We ran r²SCAN+rVV10 on RbKSiSe2S in C2/m and found that its energy above hull is 6 meV/atom, its cohesive energy is 3.71 eV/atom and its density is 3.11 g/cm³.
When NaCa3Mn8O16 in Pm is calculated with r²SCAN+U, the theoretical band gap is 0.00 eV.
When rhombohedral Au$_2$CuSn in R3m is calculated with DFT-HSE06, the bulk modulus is 90 GPa.
When Ag2AuSbSe4 in I-4 is calculated with r²SCAN+rVV10, the field gradient Vzz (Sb) is 1.17 ×10²¹ V/m², the field gradient's asymmetry (Sb) is 0.00, the quadrupole coupling size (Sb) is 15.3 MHz, the highest NQR line (Sb) is 4.60 MHz, the field gradient Vzz (Se) is 36.7 ×10²¹ V/m² and the field gradient's asymmetry (Se) is 0.23.